{"formula": "Heusler Cu2InTi", "xc": "PBEsol+DMFT", "Sommerfeld coefficient [mJ/(mol K²)]": 5.396}
{"formula": "Ba2NiRh3Sn4", "sg": "P-4m2", "xc": "r2SCAN", "hull distance [meV/atom]": 59, "energy of cohesion [eV/atom]": 4.36, "density of states at the Fermi level [per eV per atom]": 0.73, "bare Sommerfeld coefficient [mJ/(mol K²)]": 17.3, "theoretical density [g/cc]": 7.99, "formation enthalpy with spin-orbit coupling [eV/atom]": -0.551}